First-principles data

1. Ba₄CuNb₃O₁₂ (space group Im-3m): HSE06 calculated band gap 1.24 eV
2. Na₃Ca₂TaS₆ (space group C2/m): HSE06 calculated band gap 2.40 eV
3. chalcopyrite zinc tin arsenide (space group I-42d), -0.5% biaxial strain in the (001) plane: GW (G0W0@HSE06) calculated band gap 0.79 eV [measured: unstrained ZnSnAs2 (chalcopyrite, I-42d): band gap = 0.73 eV (300 K)]
4. K₂AgCuCl₄ (space group Imma): r²SCAN+rVV10 calculated band gap 2.47 eV
5. AgAu2Bi (space group P4/mmm): HSE06 calculated band gap 0.00 eV
6. RhCu₁₂Ga₃ (space group Pmm2): r2SCAN calculated band gap 0.00 eV
7. TiB2 (space group I41/amd): LAK calculated band gap 0.00 eV [measured: TiB2 (phase not stated): band gap = 0 eV (a metal, no gap)]
8. ScNi₂Ge₂ (space group I4/mmm): r2SCAN calculated band gap 0.00 eV
9. SiSe (space group Imma): HSE06 calculated band gap 0.72 eV
10. tantalum carbosulfide (space group P321): HSE06 calculated band gap 0.00 eV
11. Ni₂PdCu₆ (space group P-6m2): r2SCAN calculated band gap 0.00 eV
12. P₄O₂S₂TeSe (space group Cm): PBEsol calculated band gap 0.66 eV
13. orthorhombic lanthanum gallate (space group Pnma): r²SCANh calculated band gap 5.38 eV [measured: band gap = 4.4 eV (orthorhombic perovskite)]
14. Lu₃AsS₂ (space group P-3m1): HSE06 calculated band gap 0.00 eV
15. Zr₂TiCo₃Cu₆ (space group Cmmm): r2SCAN calculated band gap 0.00 eV
16. Cu3Se2 (space group R32), on the lattice of Pd3Se2: HSEsol calculated band gap 0.00 eV